Formula & Symmetry & Theory & Result & experiment \\
\hline
Mg$_{14}$GaSn & Amm2 & DFT-r2SCAN & energy above the hull (EAH) 57 meV per atom; cohesion energy 1.90 eV atom⁻¹; electronic DOS g(E$_F$) 0.38 per eV per atom; bare linear specific-heat coefficient γ$_b$ 14.4 mJ/(mol K²); mass density 2.48 g cm⁻³; E$_{form}$ (SOC) -0.023 eV atom⁻¹ & - \\
AuVI$_6$ & C2/m & r2SCAN+U+rVV10 & energy above the hull (EAH) 59 meV per atom; electronic DOS g(E$_F$) 0.43 per eV per atom; bare linear specific-heat coefficient γ$_b$ 8.16 mJ/(mol K²); mass density 5.92 g cm⁻³; E$_{form}$ (SOC) -0.251 eV atom⁻¹ & - \\
Ni$_2$CuAl$_2$ & C2/c & DFT-r2SCAN & energy above the hull (EAH) 108 meV per atom; cohesion energy 4.51 eV atom⁻¹; electronic DOS g(E$_F$) 0.35 per eV per atom; bare linear specific-heat coefficient γ$_b$ 4.15 mJ/(mol K²); mass density 6.58 g cm⁻³ & - \\
BaAl(PO$_4$)$_2$ & P$\bar{3}$m1 & DFT-r2SCAN & energy above the hull (EAH) 71 meV per atom; cohesion energy 5.67 eV atom⁻¹; electronic DOS g(E$_F$) 0.36 per eV per atom; bare linear specific-heat coefficient γ$_b$ 10.1 mJ/(mol K²); mass density 3.62 g cm⁻³ & - \\
thorium sesquiselenide (Th2Se3) & Pnma & r2SCAN+rVV10 & energy above the hull (EAH) 0.0 meV per atom; cohesion energy 6.14 eV atom⁻¹; electronic DOS g(E$_F$) 0.46 per eV per atom; bare linear specific-heat coefficient γ$_b$ 5.45 mJ/(mol K²); mass density 8.91 g cm⁻³; E$_{form}$ (SOC) -1.969 eV atom⁻¹ & formation enthalpy -936 kJ/mol (298 K, static bomb calorimetry) \\
Sc$_4$AuIn$_3$ & P4/mmm & DFT-r2SCAN & energy above the hull (EAH) 27 meV per atom; cohesion energy 3.95 eV atom⁻¹; electronic DOS g(E$_F$) 0.65 per eV per atom; bare linear specific-heat coefficient γ$_b$ 12.32 mJ/(mol K²); mass density 6.91 g cm⁻³; E$_{form}$ (SOC) -0.624 eV atom⁻¹ & - \\
MgIr2Si2 & P4/nmm & DFT-r2SCAN & energy above the hull (EAH) 27 meV per atom; cohesion energy 5.78 eV atom⁻¹; electronic DOS g(E$_F$) 0.26 per eV per atom; bare linear specific-heat coefficient γ$_b$ 3.05 mJ/(mol K²); mass density 9.81 g cm⁻³; E$_{form}$ (SOC) -0.703 eV atom⁻¹ & - \\
La$_2$YMg$_3$ & P4/mmm & DFT-r2SCAN & energy above the hull (EAH) 8 meV per atom; cohesion energy 2.97 eV atom⁻¹; electronic DOS g(E$_F$) 1.09 per eV per atom; bare linear specific-heat coefficient γ$_b$ 15.48 mJ/(mol K²); mass density 4.04 g cm⁻³ & - \\